First-principles data

Within PET-OMat-S (machine-learned potential), rhombohedral Cd3MgTe5Zn [R3m, No. 160] is found to have a cell volume (hexagonal axes) of 1038 Å³, a number of formula units Z of 3 and a volume per atom of 34.60 Å³.

Within GAM, Co2Pb3 [P-3m1] (remark: doubtful: it relaxed to a cell whose proportions differ from the given one's by over 8%) is found to have a cell volume (5 atoms) of 114.5 Å³.

monoclinic La4PZn5 [P2/m, No. 10] was studied in r²SCAN, where its cell volume (Z = 4) equals 982.8 Å³ and its volume per atom equals 24.57 Å³.

monoclinic AlN4Sc2Y [P2/m, No. 10] was studied in PBEsol, where its cell volume (Z = 1) equals 91.84 Å³.

LiBeZrAu [F-43m] was studied in SCAN+rVV10, where its cell volume (Z = 4) equals 239.4 Å³ and its volume per atom equals 14.96 Å³.

Within r²SCAN, Ta2W5 [R-3m] is found to have a cell volume (hexagonal axes) of 343.8 Å³ and a number of atoms in the cell of 21.

cubic Cd2Nb2O7 [Fd-3m, No. 227] was studied in HSEsol, where its cell volume (88 atoms) equals 1090 Å³ and its volume per atom equals 12.39 Å³.

orthorhombic Ga3In2P3S3 [Pmm2, No. 25] was studied in HSE06, where its cell volume equals 257.3 Å³, its number of atoms in the cell equals 11 and its volume per atom equals 23.39 Å³.

PtS4F [P-1] was studied in r2SCAN+rVV10, where its cell volume equals 259.1 Å³ and its number of atoms in the cell equals 12.

L12 Ir3Sc was studied in HSE06, where its cell volume equals 59.59 Å³, its number of atoms in the cell equals 4 and its volume per atom equals 14.90 Å³.

Within LDA, monoclinic O5TaV [Pm, No. 6] is found to have a cell volume of 83.37 Å³ and a number of formula units Z of 1.

Within r²SCAN, rhombohedral Ru4ThY3 [R-3m, No. 166] is found to have a cell volume (hexagonal axes, 24 atoms) of 482.2 Å³ and a volume per atom of 20.09 Å³.

Within MACE-MPA-0 (machine-learned potential), monoclinic Ga2Ni3Sb2 [C2/m, No. 12] is found to have a cell volume (Z = 2) of 241.4 Å³.

orthorhombic CaMn4O8Sr [Immm, No. 71] was studied in PBE+U, where its cell volume equals 380.0 Å³, its number of formula units Z equals 2 and its volume per atom equals 13.57 Å³.

Within r²SCAN, cubic CoGaMn3 [P2_13, No. 198] is found to have a cell volume of 266.6 Å³, a number of atoms in the cell of 20 and a volume per atom of 13.33 Å³.

Within r2SCAN+rVV10, triclinic Ca2Cl2FI2Li [P-1, No. 2] is found to have a cell volume of 502.1 Å³ and a number of formula units Z of 2.

Within r²SCAN, orthorhombic CoLa [Cmcm, No. 63] is found to have a cell volume of 186.1 Å³ and a number of formula units Z of 4.

PaSO [F-43m] was studied in PBEsol, where its cell volume (Z = 4) equals 211.9 Å³ and its volume per atom equals 17.66 Å³.

Within r²SCAN, monoclinic AlGa2InO6 [C2/c, No. 15] is found to have a cell volume of 440.5 Å³, a number of atoms in the cell of 40 and a volume per atom of 11.01 Å³.

beta-tin Si was studied in GFN1-xTB (tight binding), where its cell volume (4 atoms) equals 67.25 Å³.

Within LDA, Mg2GeZnS4 [P4mm] (remark: doubtful: the cell isn't fully relaxed) is found to have a cell volume of 137.3 Å³ and a number of formula units Z of 1.

Within vdW-DF-cx, orthorhombic ClSeY [Pmmn, No. 59] is found to have a cell volume of 169.6 Å³, a number of atoms in the cell of 6 and a volume per atom of 28.27 Å³.

tetragonal Na2Se4SiZn [I-4, No. 82] was studied in r²SCAN, where its cell volume equals 409.9 Å³, its number of formula units Z equals 2 and its volume per atom equals 25.62 Å³.

orthorhombic CdP2 [Pna2_1, No. 33] was studied in r2SCAN+rVV10, where its cell volume equals 277.1 Å³ and its number of atoms in the cell equals 12.

Within PBE, tetragonal CoGa3 [P4_2/mnm, No. 136] is found to have a cell volume (16 atoms) of 254.1 Å³.

Within r²SCAN, monoclinic NbO4Sc [C2/m, No. 12] is found to have a cell volume (24 atoms) of 330.3 Å³ and a volume per atom of 13.76 Å³.

Within r²SCAN, CaAl2O4 [P21] is found to have a cell volume (28 atoms) of 357.0 Å³.

Within r2SCAN+rVV10, MgZnTe2 [Pmn21] is found to have a cell volume of 245.4 Å³ and a number of atoms in the cell of 8.

orthorhombic CoCu14Ga [Amm2, No. 38] was studied in r²SCAN, where its cell volume (32 atoms) equals 370.6 Å³.

Within r²SCAN, Ba2Mg4Au2ZnCd [P4mm] is found to have a cell volume of 527.5 Å³ and a number of formula units Z of 2.

Within r2SCAN+D3(BJ), trigonal Br2GeY2 [P-3m1, No. 164] is found to have a cell volume of 143.8 Å³ and a number of formula units Z of 1.

Within MACE-MPA-0+D3(BJ) (machine-learned potential), SnHfTi2O8 [P3m1] is found to have a cell volume (12 atoms) of 328.5 Å³ and a volume per atom of 27.37 Å³.